Task: estimate the PBEsol result for Cs2CuGaCl6 in Fm-3m.
Answer: unit cell volume (40 atoms) 966.1 Å³

Q: What does r2SCAN give for Nd<sub>2</sub>NiCuC<sub>4</sub> in Pmm2, orthorhombic?
A: The unit cell volume is 108.0 Å³ and the number of formula units Z is 1.

Task: estimate the PBEsol result for FePtB2 in Pmc21.
Answer: cell volume 72.73 Å³, number of formula units Z 2 and volume per atom 9.091 Å³

Task: estimate the r2SCAN result for LiCa<sub>2</sub>NSe in P4/mmm, tetragonal.
Answer: cell volume (Z = 1) 92.63 Å³

Task: estimate the LDA result for BaSr<sub>2</sub>AlO in P4/mmm, tetragonal.
Answer: unit-cell volume (5 atoms) 135.3 Å³

Task: estimate the r2SCAN+rVV10 result for Ba<sub>2</sub>MgAg<sub>3</sub>Sb<sub>4</sub> in P-4m2, tetragonal.
Answer: unit-cell volume 273.8 Å³, number of formula units Z 1 and volume per atom 27.38 Å³

Q: What does r2SCAN+rVV10 give for Ag<sub>24</sub>IrP<sub>7</sub>Te<sub>32</sub> in P1, triclinic?
A: The volume of the unit cell is 1843 Å³ and the number of formula units Z is 1.

Task: estimate the r2SCAN result for BeCd<sub>3</sub>TeS<sub>3</sub> in R3m, rhombohedral (remark: doubtful: two programs disagree under PBEsol).
Answer: unit cell volume (hexagonal axes) 584.0 Å³, number of atoms in the cell 24 and volume per atom 24.33 Å³

Task: estimate the PET-OMAD-S (machine-learned potential) result for CuGaC in F-43m.
Answer: cell volume (Z = 4) 131.7 Å³ and volume per atom 10.97 Å³

Q: What does optB88-vdW give for Hf<sub>2</sub>Ti<sub>2</sub>CN in Cmmm, orthorhombic?
A: The unit cell volume (12 atoms) is 171.0 Å³ and the volume per atom is 14.25 Å³.

Q: What does SevenNet-l3i5 (machine-learned potential) give for Zr<sub>8</sub>C<sub>4</sub>O in P-4m2, tetragonal?
A: The unit cell volume is 205.1 Å³ and the number of atoms in the cell is 13.

Q: What does r2SCAN give for Fe<sub>8</sub>Co<sub>11</sub>Ge<sub>4</sub> in P-42m, tetragonal?
A: The volume of the unit cell is 272.1 Å³ and the number of formula units Z is 1.

Task: estimate the r2SCAN result for AgSc<sub>2</sub>BiSe<sub>2</sub> in I-4m2, tetragonal.
Answer: volume of the unit cell (12 atoms) 366.2 Å³

Task: estimate the optB86b-vdW result for CaZnBi in I4/mmm, tetragonal.
Answer: cell volume V 309.6 Å³ and number of formula units Z 4

Task: estimate the r2SCAN result for TiPo in P6<sub>3</sub>/mmc, hexagonal.
Answer: volume of the conventional unit cell 95.23 Å³ and number of atoms in the cell 4

Q: What does PBE+D3 give for orthorhombic barium indate?
A: The cell volume V is 639.0 Å³ and the number of atoms in the cell is 36.

Q: What does r2SCAN give for Pt<sub>3</sub>Tl<sub>2</sub>Ga in P6/mmm, hexagonal?
A: The volume of the conventional unit cell is 245.0 Å³ and the number of formula units Z is 2.

Task: estimate the PET-OMAD-S (machine-learned potential) result for Lu<sub>3</sub>AlN in Pm-3m, cubic.
Answer: cell volume (Z = 1) 96.93 Å³

Q: What does rev-vdW-DF2 give for CaTlSCl in R3m, rhombohedral?
A: The unit cell volume (hexagonal axes) is 332.5 Å³ and the number of formula units Z is 3.

Task: estimate the PBEsol result for Hf<sub>3</sub>Sc<sub>3</sub>Ru<sub>4</sub>Ga<sub>2</sub> in I4/mmm, tetragonal.
Answer: cell volume 403.2 Å³ and number of formula units Z 2

Task: estimate the PET-OMat-S (machine-learned potential) result for BaMoSe<sub>4</sub> in I4<sub>1</sub>/a, tetragonal.
Answer: unit-cell volume (24 atoms) 788.8 Å³

Task: estimate the r2SCAN result for Ba5CdTa36O96 in C2.
Answer: cell volume 3599 Å³ and number of formula units Z 2

Q: What does rev-vdW-DF2 give for Sb<sub>2</sub>TeSe<sub>2</sub> in Cm, monoclinic?
A: The unit cell volume is 301.4 Å³, the number of formula units Z is 2 and the volume per atom is 30.14 Å³.

Task: estimate the OFR2 result for Au<sub>2</sub>Si in Fm-3m, cubic.
Answer: unit cell volume 211.4 Å³ and number of formula units Z 4

Q: What does MACE-MPA-0 (machine-learned potential) give for La<sub>2</sub>PbGeO<sub>6</sub> in P4/mmm, tetragonal?
A: The unit-cell volume (10 atoms) is 148.9 Å³.

Q: What does r2SCAN give for ordered MgSb<sub>0.5</sub>P<sub>1.5</sub> in Cmc2<sub>1</sub>, orthorhombic?
A: The cell volume is 597.5 Å³ and the number of atoms in the cell is 24.

Task: estimate the PBEsol result for SrPtP<sub>2</sub> in P2/m, monoclinic.
Answer: volume of the conventional unit cell 84.49 Å³ and number of atoms in the cell 4

Task: estimate the LDA result for niobium carbide in P-6m2, hexagonal.
Answer: unit cell volume 22.36 Å³ and number of atoms in the cell 2

Q: What does PET-MAD-S 1.6 (machine-learned potential) give for Al8P4Sb3As in R3m?
A: The unit-cell volume (hexagonal axes) is 1153 Å³, the number of atoms in the cell is 48 and the volume per atom is 24.03 Å³.

Task: estimate the PBEsol+D3(BJ) result for MgCd<sub>3</sub>S<sub>2</sub>Se<sub>2</sub> in R3m, rhombohedral.
Answer: cell volume (hexagonal axes) 610.4 Å³ and number of formula units Z 3

Task: estimate the r2SCAN result for La<sub>2</sub>PO<sub>2</sub> in P-1, triclinic.
Answer: cell volume (10 atoms) 218.2 Å³

Q: What does HSE06 give for TiTaAl<sub>4</sub> in Amm2, orthorhombic?
A: The unit cell volume (Z = 2) is 189.4 Å³ and the volume per atom is 15.78 Å³.